Compound; Symmetry; System; Method; Remark; CBM depth below vacuum [eV]; observed
2H-molybdenum disulfide (0001); -; outermost layer S, subsurface Mo, from the bulk band edges; HSE06; -; 4.26; MoS2 (P63/mmc): surface electron affinity = 4 eV
RbCs2AsF6 (110); Fm-3m; 6.6 Å thin film; r²SCAN-L; -; 0.75; -
AlMg2CuSe4 (101); I-42m; outermost layer a half-occupied layer of Cu, subsurface Se, from the bulk band edges; r²SCAN; -; 3.49; -
Sr3V2H2O5; Immm; (103) surface, ending in half a plane of O over Sr, from the bulk band edges; r²SCAN; -; 2.44; -
LiC2HO2 (010); P-1; 9.4 Å thin film; HSE06@PBE; -; 2.75; -
ZrSn2SSe5; Cm; sheet, 2 layers; LDA; doubtful; 5.84; -
AuCsC2 (110); P4/mmm; 6.7 Å thin film; optB88-vdW; -; 2.64; -
europium aluminum borate (100); C2; outermost layer O, subsurface a half-occupied layer of O, AlB, a half-occupied layer of O and O, from the bulk band edges; r²SCAN; -; 6.41; -